DFT results

r2SCAN run on intermetallic LaMg6Zn2 (space group P4/mmm) finished: real dielectric function ε_1(633 nm) = -17, optical dielectric constant (imaginary part, 633 nm) = 25
r2SCAN run on intermetallic Hf2CuGa3 (space group R-3m) finished: real dielectric function ε_1(633 nm) = 3.4, optical dielectric constant (imaginary part, 633 nm) = 19
r2SCAN run on MgZr2Ir2 (space group Immm) finished: real dielectric function ε_1(633 nm) = 2.8, optical dielectric constant (imaginary part, 633 nm) = 15
r2SCAN run on intermetallic Y2Rh3Pt (space group R-3m) finished: real dielectric function ε_1(633 nm) = -9.5, optical dielectric constant (imaginary part, 633 nm) = 27
r2SCAN run on Sr3Sn4Bi (space group I4/mcm) finished: real dielectric function ε_1(633 nm) = -2.5, optical dielectric constant (imaginary part, 633 nm) = 22
r2SCAN run on intermetallic LaRhIn2 (space group Cmcm) finished: real dielectric function ε_1(633 nm) = 7.3, optical dielectric constant (imaginary part, 633 nm) = 22
r2SCAN run on intermetallic SrIr2In5 (space group Immm) finished: real dielectric function ε_1(633 nm) = -3.5, optical dielectric constant (imaginary part, 633 nm) = 20
r2SCAN run on LaRhPF (space group P4/nmm) finished: real dielectric function ε_1(633 nm) = 6.4, optical dielectric constant (imaginary part, 633 nm) = 13
r2SCAN run on intermetallic La3PdAu3 (space group Imm2) finished: real dielectric function ε_1(633 nm) = -4.0, optical dielectric constant (imaginary part, 633 nm) = 10
r2SCAN run on intermetallic YMg7Ni5 (space group Imm2) finished: real dielectric function ε_1(633 nm) = -6.8, optical dielectric constant (imaginary part, 633 nm) = 15
r2SCAN run on Mo2SbSe2 (space group P2_1/m) finished: real dielectric function ε_1(633 nm) = 15, optical dielectric constant (imaginary part, 633 nm) = 11
r2SCAN run on intermetallic Zr2FeCo3 (space group R-3m) finished: real dielectric function ε_1(633 nm) = 1.4, optical dielectric constant (imaginary part, 633 nm) = 28
r2SCAN run on Sr2AuZnN (space group P21/m) finished: real dielectric function ε_1(633 nm) = 3.2, optical dielectric constant (imaginary part, 633 nm) = 4.3
r2SCAN+rVV10 run on praseodymium gold antimonide (PrAuSb2) (space group P4/nmm) finished: real dielectric function ε_1(633 nm) = 6.9, optical dielectric constant (imaginary part, 633 nm) = 23
r2SCAN run on intermetallic ScHf5Fe6 (space group Immm) finished: real dielectric function ε_1(633 nm) = 8.9, optical dielectric constant (imaginary part, 633 nm) = 28
r2SCAN run on intermetallic Y2NiIr (space group P2_1/m) finished: real dielectric function ε_1(633 nm) = -2.5, optical dielectric constant (imaginary part, 633 nm) = 26